Computed values

Compound & Space group & Theory & Result \\
\hline
NaMnPdO4 & Imma & r²SCAN+U & largest sphere-integrated spin magnetic moment 3.41 Bohr magnetons; average spin splitting in the highest 1 eV of occupied states 0.123 eV; avg. spin splitting (CBM to CBM + 1 eV) 0.055 eV; energy change from the most favourable altermagnetic order to the most favourable competing order 0.0 meV per magnetic atom \\
Fe(SeO4)F & P-1 & r²SCAN+U & largest sphere-integrated spin magnetic moment 4.03 Bohr magnetons \\
CoCuSn4 & C2/c & r2SCAN & largest sphere-integrated spin magnetic moment 0.62 Bohr magnetons \\
Na6MnS4 & P63mc & r2SCAN & largest sphere-integrated spin magnetic moment 4.12 Bohr magnetons; energy change from the most favourable altermagnetic order to the most favourable competing order -1.1 meV per magnetic atom \\
La2CuSn2 & C2/m & r2SCAN & largest sphere-integrated spin magnetic moment 0.24 Bohr magnetons \\
BaGd2Si3O10 & P21/m & r2SCAN & largest sphere-integrated spin magnetic moment 6.84 Bohr magnetons; energy change from the most favourable altermagnetic order to the most favourable competing order -1.1 meV per magnetic atom \\
LiEuPSe4 & Ama2 & r²SCAN+rVV10 & largest sphere-integrated spin magnetic moment 6.83 Bohr magnetons; energy change from the most favourable altermagnetic order to the most favourable competing order -0.9 meV per magnetic atom \\
RaMnSbF & P4/nmm & r²SCAN+rVV10 & largest sphere-integrated spin magnetic moment 4.20 Bohr magnetons \\
TaMnFe2C & P4/mmm & r2SCAN & largest sphere-integrated spin magnetic moment 1.74 Bohr magnetons \\
RbZrVF7 & Cmcm & r²SCAN+U & largest sphere-integrated spin magnetic moment 2.27 Bohr magnetons \\
SrYCu2O5 & P4/mmm & r2SCAN & largest sphere-integrated spin magnetic moment 0.64 Bohr magnetons \\
Fr2Mn3Cl8 & C2/m & r²SCAN+U+rVV10 & largest sphere-integrated spin magnetic moment 4.49 Bohr magnetons \\
AmZrO3 & Pnma & r2SCAN & largest sphere-integrated spin magnetic moment 6.09 Bohr magnetons; energy change from the most favourable altermagnetic order to the most favourable competing order -15 meV per magnetic atom \\
Gd3Si2S8Br & C2/c & r2SCAN & largest sphere-integrated spin magnetic moment 6.99 Bohr magnetons; energy change from the most favourable altermagnetic order to the most favourable competing order -0.2 meV per magnetic atom \\
V2CSb & R-3m & r2SCAN & largest sphere-integrated spin magnetic moment 0.69 Bohr magnetons \\
Ba3PdTe2O9 & P-3m1 & r2SCAN & largest sphere-integrated spin magnetic moment 0.96 Bohr magnetons \\
CsCuPuTe3 & Cmcm & r²SCAN+rVV10 & largest sphere-integrated spin magnetic moment 4.55 Bohr magnetons \\
MnNi2Ir & I-4m2 & r2SCAN & largest sphere-integrated spin magnetic moment 3.39 Bohr magnetons \\
Rb3W2Cl9 & P63/mmc & r²SCAN+U+rVV10 & largest sphere-integrated spin magnetic moment 1.76 Bohr magnetons; energy change from the most favourable altermagnetic order to the most favourable competing order -3.4 meV per magnetic atom \\
Sr2MnIrO6 & I4/m & r²SCAN+U & largest sphere-integrated spin magnetic moment 3.35 Bohr magnetons \\
Zr3TiSb2 & Immm & r2SCAN & largest sphere-integrated spin magnetic moment 0.82 Bohr magnetons \\
Sc6Co2Cu & Immm & r2SCAN & largest sphere-integrated spin magnetic moment 0.62 Bohr magnetons \\
CsUOsO6 & Imma & r2SCAN & largest sphere-integrated spin magnetic moment 0.99 Bohr magnetons; average spin splitting in the highest 1 eV of occupied states 0.036 eV; avg. spin splitting (CBM to CBM + 1 eV) 0.045 eV; energy change from the most favourable altermagnetic order to the most favourable competing order 0.4 meV per magnetic atom \\
La2FeRh3As4 & P-4m2 & r2SCAN & largest sphere-integrated spin magnetic moment 2.87 Bohr magnetons \\